Formula; Space group; Theory; Result
orthorhombic rubidium sodium titanium fluoride (Rb2NaTiF6); Immm; r2SCAN+U shifted to the HSE06 gap; "static refractive index n(0) 1.47; high-frequency dielectric constant 2.17; refractive index at 589 nm 1.48; static electronic birefringence 0.007; Δn at 589 nm 0.007; Abbe number 82"
orthorhombic Sr3GeCl2; Immm; r2SCAN+rVV10 shifted to the HSE06 gap; "static refractive index n(0) 3.09; high-frequency dielectric constant 9.53; refractive index at 589 nm 2.73; static electronic birefringence 0.618; Δn at 589 nm 1.130; optical absorption edge at 1 μm⁻¹ (direct transitions only) 0.49 eV"
tetragonal sodium indium iodide (NaIn4I5); I4/m; r2SCAN+rVV10 shifted to the HSE06 gap; "static refractive index n(0) 2.53; high-frequency dielectric constant 6.41; refractive index at 589 nm 2.99; static electronic birefringence 0.072; Δn at 589 nm 0.210; optical absorption edge at 1 μm⁻¹ (direct transitions only) 2.12 eV"
triclinic C13H13BrN2O4; P-1; r2SCAN+rVV10 shifted to the HSE06 gap; "static refractive index n(0) 1.82; high-frequency dielectric constant 3.31; refractive index at 589 nm 1.88; static electronic birefringence 0.332; Δn at 589 nm 0.399; Abbe number 16"
hexagonal strontium cobalt nitride (Sr3CoN3); P63/m; r2SCAN shifted to the HSE06 gap; "static refractive index n(0) 2.75; high-frequency dielectric constant 7.57; refractive index at 589 nm 2.83; static electronic birefringence 0.866; Δn at 589 nm 1.351; optical absorption edge at 1 μm⁻¹ (direct transitions only) 1.19 eV"
triclinic sodium cerium copper chloride (Na2CeCuCl8); P-1; r2SCAN+rVV10 shifted to the HSE06 gap; "static refractive index n(0) 1.87; high-frequency dielectric constant 3.51; refractive index at 589 nm 2.00; static electronic birefringence 0.180; Δn at 589 nm 0.262; optical absorption edge at 1 μm⁻¹ (direct transitions only) 2.50 eV"
tetragonal lithium niobium nitride (Li7NbN4); P42/nmc; r2SCAN shifted to the HSE06 gap; "static refractive index n(0) 2.18; high-frequency dielectric constant 4.77; refractive index at 589 nm 2.27; static electronic birefringence 0.014; Δn at 589 nm 0.019; Abbe number 20"
K2PbNiO4; C2; r2SCAN+U shifted to the HSE06 gap; "static refractive index n(0) 2.05; high-frequency dielectric constant 4.20; refractive index at 589 nm 2.30; static electronic birefringence 0.201; Δn at 589 nm 0.373; optical absorption edge at 1 μm⁻¹ (direct transitions only) 1.92 eV"
orthorhombic radium vanadium nitride (RaVN2); Cmce; r2SCAN shifted to the HSE06 gap; "static refractive index n(0) 3.11; high-frequency dielectric constant 9.65; refractive index at 589 nm 3.62; static electronic birefringence 0.693; Δn at 589 nm 2.212; optical absorption edge at 1 μm⁻¹ (direct transitions only) 1.35 eV"
monoclinic barium ruthenium oxide (BaRuO4); P21/c; r2SCAN shifted to the HSE06 gap; "static refractive index n(0) 2.05; high-frequency dielectric constant 4.21; refractive index at 589 nm 2.17; static electronic birefringence 0.128; Δn at 589 nm 0.180; optical absorption edge at 1 μm⁻¹ (direct transitions only) 2.53 eV"
triclinic (C10H6)(C8H4N2); P-1; r2SCAN+rVV10 shifted to the HSE06 gap; "static refractive index n(0) 1.90; high-frequency dielectric constant 3.60; refractive index at 589 nm 1.99; static electronic birefringence 0.811; Δn at 589 nm 0.949; Abbe number 12"
orthorhombic lithium chromium tin sulfide (LiCrSnS4); Imma; r2SCAN shifted to the HSE06 gap; "static refractive index n(0) 2.65; high-frequency dielectric constant 7.01; refractive index at 589 nm 2.97; static electronic birefringence 0.058; Δn at 589 nm 0.090; optical absorption edge at 1 μm⁻¹ (direct transitions only) 2.18 eV"
Ba3Nb2VO9; P-3m1; r2SCAN+U shifted to the HSE06 gap; "static refractive index n(0) 2.58; high-frequency dielectric constant 6.66; refractive index at 589 nm 4.44; static electronic birefringence 0.092; Δn at 589 nm 1.754; optical absorption edge at 1 μm⁻¹ (direct transitions only) 1.81 eV"
trigonal cesium chromium tin chloride (CsCrSnCl6); P312; r2SCAN+U+rVV10 shifted to the HSE06 gap; "static refractive index n(0) 1.81; high-frequency dielectric constant 3.27; refractive index at 589 nm 1.87; static electronic birefringence 0.065; Δn at 589 nm 0.079; Abbe number 17"
trigonal rubidium calcium bismuth chloride (RbCaBiCl6); P-31c; r2SCAN+rVV10 shifted to the HSE06 gap; "static refractive index n(0) 1.77; high-frequency dielectric constant 3.12; refractive index at 589 nm 1.81; static electronic birefringence 0.022; Δn at 589 nm 0.024; Abbe number 25"
Tl2(SH)Br; P21/m; r2SCAN+rVV10 shifted to the HSE06 gap; "static refractive index n(0) 2.48; high-frequency dielectric constant 6.16; refractive index at 589 nm 2.73; static electronic birefringence 0.170; Δn at 589 nm 0.293; optical absorption edge at 1 μm⁻¹ (direct transitions only) 2.42 eV"